Simulation summary

| crystal | system | theory | remark | σ (uniaxial, tension positive) [GPa] |
|---|---|---|---|---|
| half-Heusler NiSiTi | +2.4% axial strain along [001] at fixed cross-section | DFT (LDA) | doubtful | 6.638 |